DFT results

Calculations on Ba5Sr3Au2 (Ibam) with r2SCAN yield an energy above hull of 18 meV/atom, a cohesive energy of 2.58 eV/atom, a states at Fermi level of 0.79 per eV per atom, an unenhanced Sommerfeld coefficient of 18.6 mJ/(mol K²), a density of 4.19 g/cm³ and a formation energy with spin-orbit coupling of -0.343 eV/atom.
Calculations on Ho2Cu2In (P4/mbm) with r2SCAN yield a vibrational entropy (50 K) of 33.5 J/(mol K), a vibrational entropy (100 K) of 91.0 J/(mol K), a vibrational entropy (200 K) of 167.5 J/(mol K), a vibrational entropy (298 K) of 215.5 J/(mol K), a vibrational entropy (600 K) of 301.5 J/(mol K) and a vibrational entropy (1000 K) of 365.0 J/(mol K).
With PBEsol+DMFT, we obtain for MnGaAl3 (Imma) ((001) biaxial strain, ε = +1.5%) an electronic heat capacity coefficient γ of 12.055 mJ/(mol K²).
With r2SCAN, we obtain for Ba4AgZr3O12 (Im-3m) an energy above hull of 63 meV/atom, a cohesive energy of 6.09 eV/atom, a states at Fermi level of 0.17 per eV per atom, an unenhanced Sommerfeld coefficient of 7.8 mJ/(mol K²) and a density of 6.38 g/cm³.
Calculations on Cr3Mn3B8 (Pmm2) with r2SCAN yield an energy above hull of 71 meV/atom, a cohesive energy of 5.32 eV/atom, a states at Fermi level of 0.41 per eV per atom, an unenhanced Sommerfeld coefficient of 13.7 mJ/(mol K²) and a density of 5.99 g/cm³.
Experimentally, AlF3 (R-3c) has a heat capacity of 75.1 J/(mol K) (298 K) and a standard entropy of 66.4 J/(mol K) (hexagonal, 298 K). Calculations on alpha-AlF3 (R-3c) with PBEsol yield a mean linear thermal expansion coefficient at 300 K of 20.13 10⁻⁶/K, a thermal expansion coefficient across the c axis at 300 K of 28.85 10⁻⁶/K, a thermal expansion coefficient along the c axis at 300 K of 2.688 10⁻⁶/K, a mean Grüneisen parameter at 300 K of 0.702, a heat capacity at constant pressure at 300 K of 75.88 J/(mol K) and an entropy at 298.15 K of 68.60 J/(mol K).
With r2SCAN, we obtain for SrIrIn2 (Cmcm) an isochoric heat capacity (50 K) of 50.0 J/(mol K), an isochoric heat capacity (100 K) of 81.2 J/(mol K), an isochoric heat capacity (200 K) of 94.4 J/(mol K), an isochoric heat capacity (298 K) of 97.2 J/(mol K), an isochoric heat capacity (600 K) of 99.2 J/(mol K) and an isochoric heat capacity (1000 K) of 99.6 J/(mol K).
Calculations on Ti3Cu3C (Fd-3m) with r2SCAN yield an energy above hull of 14 meV/atom, a cohesive energy of 5.16 eV/atom, a states at Fermi level of 0.76 per eV per atom, an unenhanced Sommerfeld coefficient of 12.53 mJ/(mol K²) and a density of 6.48 g/cm³.
Calculations on Ba2TeF2 (I4/mmm) with r²SCAN+rVV10 yield a vibrational entropy (50 K) of 28.5 J/(mol K), a vibrational entropy (100 K) of 75.5 J/(mol K), a vibrational entropy (200 K) of 145.0 J/(mol K), a vibrational entropy (298 K) of 191.5 J/(mol K), a vibrational entropy (600 K) of 276.0 J/(mol K) and a vibrational entropy (1000 K) of 339.5 J/(mol K).
Calculations on LaYbSe3 (Cmcm) with r²SCAN+rVV10 yield an energy above hull of 34 meV/atom, a cohesive energy of 5.05 eV/atom, a states at Fermi level of 0.30 per eV per atom, an unenhanced Sommerfeld coefficient of 3.50 mJ/(mol K²), a density of 6.81 g/cm³ and a formation energy with spin-orbit coupling of -2.150 eV/atom.
With r2SCAN, we obtain for Sc6PS4 (Cmcm) an energy above hull of 30 meV/atom, a cohesive energy of 5.43 eV/atom, a states at Fermi level of 0.53 per eV per atom, an unenhanced Sommerfeld coefficient of 13.8 mJ/(mol K²) and a density of 3.56 g/cm³.
Calculations on Hf4Ir2Cu3 (P-3m1) with r2SCAN yield an energy above hull of 105 meV/atom, a cohesive energy of 6.20 eV/atom, a states at Fermi level of 0.53 per eV per atom, an unenhanced Sommerfeld coefficient of 11.16 mJ/(mol K²), a density of 14.01 g/cm³ and a formation energy with spin-orbit coupling of -0.497 eV/atom.